Calculated properties

Calculations on W on Mo's site in 3R-MoTe2 in R3m (in the growth that favours it most) with r²SCAN+rVV10 with HSE06 band edges (remark: further charges may be stable) yield a formation energy (charge 0, Fermi level at VBM) of 0.10 eV.

Calculations on V(Sc) in pyrochlore scandium disilicate (growth conditions giving the lowest defect formation energy) with r²SCAN with HSE06 band edges yield a formation energy (charge +1, Fermi level at VBM) of 5.50 eV, a formation energy (charge -2, Fermi level at VBM) of 6.83 eV and a formation energy (charge -3, Fermi level at VBM) of 8.40 eV.

With r²SCAN+rVV10 with HSE06 band edges, we obtain for Li(Zn) in Mg2CdZn2Te5 in I-4m2 (growth conditions giving the lowest defect formation energy) a formation energy (charge +1, Fermi level at VBM) of 1.24 eV, a formation energy (charge 0, Fermi level at VBM) of 1.02 eV and a formation energy (charge -1, Fermi level at VBM) of 1.14 eV.

Calculations on Si(Ge) in ordered Ge0.5Si0.5O2 in P3121 (growth conditions giving the lowest defect formation energy) with r²SCAN with HSE06 band edges (remark: Its formation energy is below zero at every Fermi level, so either the crystal takes up this defect in bulk, or a competing phase that would limit it isn't listed) yield a formation energy (charge 0, Fermi level at VBM) of -0.37 eV.

With r²SCAN+rVV10 with HSE06 band edges, we obtain for Hg vacancy in MgHg3Te4 in P-43m (in the growth that favours it most) (remark: further charges may be stable) a formation energy (charge +2, Fermi level at VBM) of 1.53 eV, a formation energy (charge 0, Fermi level at VBM) of 1.58 eV and a formation energy (charge -2, Fermi level at VBM) of 2.07 eV.

Calculations on P(i) in cubic indium sesquioxide (growth conditions giving the lowest defect formation energy) with r²SCAN with HSE06 band edges (remark: further charges may be stable) yield a formation energy (charge +5, Fermi level at VBM) of -7.48 eV, a formation energy (charge +4, Fermi level at VBM) of -5.40 eV, a formation energy (charge +3, Fermi level at VBM) of -3.50 eV and a formation energy (charge 0, Fermi level at VBM) of 3.93 eV.

Calculations on C(O) in β-lithium orthotantalate (8f position, fractional coordinates 0.17, 0.38, 0.86, synthesis conditions most favouring the defect) with r²SCAN with HSE06 band edges yield a formation energy (charge +4, Fermi level at VBM) of -7.36 eV, a formation energy (charge +3, Fermi level at VBM) of -3.93 eV, a formation energy (charge +1, Fermi level at VBM) of 1.96 eV, a formation energy (charge -1, Fermi level at VBM) of 7.90 eV and a formation energy (charge -2, Fermi level at VBM) of 11.35 eV.

Calculations on K(Ba) in BaPd(SO4)2 in C2/m (growth conditions giving the lowest defect formation energy) with r²SCAN with HSE06 band edges (remark: further charges may be stable) yield a formation energy (charge 0, Fermi level at VBM) of 0.34 eV and a formation energy (charge -1, Fermi level at VBM) of 1.70 eV.

With r²SCAN with HSE06 band edges, we obtain for N(O) in cubic double perovskite strontium aluminum niobate (growth conditions giving the lowest defect formation energy) a formation energy (charge +1, Fermi level at VBM) of 0.85 eV, a formation energy (charge 0, Fermi level at VBM) of 2.15 eV and a formation energy (charge -1, Fermi level at VBM) of 3.73 eV.

With r²SCAN with HSE06 band edges, we obtain for Bi(Y) in YBiO3 in R3c (growth conditions giving the lowest defect formation energy) (remark: further charges may be stable) a formation energy (charge +2, Fermi level at VBM) of -2.41 eV and a formation energy (charge +1, Fermi level at VBM) of -0.89 eV.

With r²SCAN with HSE06 band edges, we obtain for Ca(La) in lanthanum oxysulfate in C2/c (growth conditions giving the lowest defect formation energy) (remark: further charges may be stable) a formation energy (charge -1, Fermi level at VBM) of 2.92 eV.

With r²SCAN+rVV10 with HSE06 band edges, we obtain for V(Te) in silver aluminium telluride in I-42d (growth conditions giving the lowest defect formation energy) a formation energy (charge +2, Fermi level at VBM) of 1.64 eV, a formation energy (charge +1, Fermi level at VBM) of 2.53 eV, a formation energy (charge 0, Fermi level at VBM) of 2.18 eV, a formation energy (charge -1, Fermi level at VBM) of 3.26 eV, a formation energy (charge -2, Fermi level at VBM) of 4.84 eV and a formation energy (charge -3, Fermi level at VBM) of 7.49 eV.